Zr2VMnGe2 (P-4m2), (001) surface, 21.2 Å film; PBEsol+DMFT; electronic heat capacity coefficient 34.452 mJ/(mol K²)
VSnS4 (P2/c), sheet, 2 layers; PBEsol+DMFT; electronic heat capacity coefficient 37.422 mJ/(mol K²)
Ir4Rh4Zn4Al3In (P-42m); PBEsol+DMFT; electronic heat capacity coefficient 10.90 mJ/(mol K²)
RhPt<sub>3</sub> (Cmmm); PBEsol+DMFT; electronic heat capacity coefficient 21.896 mJ/(mol K²)
RhYGe<sub>3</sub> (I4mm); PBEsol+DMFT; electronic heat capacity coefficient 3.685 mJ/(mol K²)
Ru2PtPd (P4/mmm); PBEsol+DMFT; electronic heat capacity coefficient 19.480 mJ/(mol K²)
PtCo (P-3m1); PBEsol+DMFT; electronic heat capacity coefficient 50.52 mJ/(mol K²)
CuTi<sub>2</sub>ZrO (I4/mcm); PBEsol+DMFT; electronic heat capacity coefficient 14.170 mJ/(mol K²)
CuTi<sub>6</sub>Te<sub>2</sub>, film with its surfaces parallel to the (10-10) planes, about 12 Å thick (on the ordered crystal's own axes), with Zr for the outermost Ti; PBEsol+DMFT; electronic heat capacity coefficient 39.717 mJ/(mol K²)
Co8N (Fm-3m); PBEsol+DMFT; electronic heat capacity coefficient 132.39 mJ/(mol K²)
RuIr<sub>3</sub>O<sub>8</sub> (Immm), +1% uniaxial strain along [100]; PBEsol+DMFT; electronic heat capacity coefficient 18.05 mJ/(mol K²)
ZrMo<sub>2</sub>S<sub>4</sub>Te<sub>2</sub> (P-3m1); PBEsol+DMFT; electronic heat capacity coefficient 3.888 mJ/(mol K²)
Heusler AlCo<sub>2</sub>Zr; PBEsol+DMFT; electronic heat capacity coefficient 21.764 mJ/(mol K²)
TiNb2CN2 (Cm); PBEsol+DMFT; electronic heat capacity coefficient 10.014 mJ/(mol K²)
MnCr<sub>5</sub> (Cmmm); PBEsol+DMFT; electronic heat capacity coefficient 15.618 mJ/(mol K²)
Ti (R-3m); PBEsol+DMFT; electronic heat capacity coefficient 3.365 mJ/(mol K²) [experiment: Ti (P63/mmc): Sommerfeld coefficient 3.3 mJ/(mol K²) (low temperature)]
AuPd<sub>4</sub>Sc (Cmmm), (100) face, 4.0 Å film; PBEsol+DMFT; electronic heat capacity coefficient 6.846 mJ/(mol K²)
TiF (R-3m), +2% biaxial strain in the (0001) plane, other dimensions held; PBEsol+DMFT; electronic heat capacity coefficient 0.870 mJ/(mol K²)
NiWBaAs<sub>2</sub> (I-4m2); PBEsol+DMFT; electronic heat capacity coefficient 9.770 mJ/(mol K²)
Co<sub>2</sub>FeHf<sub>3</sub> (P-3m1), +2.25% shear strain between [11-20] and [1-100]; PBEsol+DMFT; electronic heat capacity coefficient 23.598 mJ/(mol K²)
3R-NbS<sub>2</sub> (R3m); PBEsol+DMFT; electronic heat capacity coefficient 7.410 mJ/(mol K²) [experiment: NbS2 (2H, P63/mmc): Sommerfeld coefficient 18 mJ/(mol K²) (approximate value)]
Al<sub>2</sub>Ni<sub>4</sub>IrRuC (P4/mmm), +3.6% uniaxial strain along [110]; PBEsol+DMFT; electronic heat capacity coefficient 12.555 mJ/(mol K²)
half-Heusler NiTmSb, (110) face, 6.6 Å film; PBEsol+DMFT; electronic heat capacity coefficient 2.091 mJ/(mol K²)
Co<sub>7</sub>Cr (P4/mmm); PBEsol+DMFT; electronic heat capacity coefficient 76.216 mJ/(mol K²)
GaMo<sub>2</sub>C (P-6m2), +1.5% shear strain between [1-100] and [11-20]; PBEsol+DMFT; electronic heat capacity coefficient 6.100 mJ/(mol K²)
PtSn<sub>2</sub>VS<sub>7</sub>Te (Cm); PBEsol+DMFT; electronic heat capacity coefficient 64.32 mJ/(mol K²)
Pd<sub>4</sub>CoY<sub>5</sub> (P4/mmm), on the lattice of Y5CoAg4; PBEsol+DMFT; electronic heat capacity coefficient 28.05 mJ/(mol K²)
NiRuSi (Pnma), (001) face, 10.4 Å film; PBEsol+DMFT; electronic heat capacity coefficient 8.874 mJ/(mol K²)
Ni<sub>4</sub>Pt<sub>4</sub>Co (I4/mmm); PBEsol+DMFT; electronic heat capacity coefficient 131.04 mJ/(mol K²)
CuAu-type PtNi; PBEsol+DMFT; electronic heat capacity coefficient 13.350 mJ/(mol K²) [experiment: Pt0.5Ni0.5 (alloy, disordered fcc, Fm-3m): Sommerfeld coefficient 12.81 mJ/(mol K²) (polycrystal, disordered, low-temperature specific heat)]
TiTaMoCo (Imm2); PBEsol+DMFT; electronic heat capacity coefficient 22.088 mJ/(mol K²)
PtRu<sub>7</sub> (P4/mmm); PBEsol+DMFT; electronic heat capacity coefficient 21.960 mJ/(mol K²)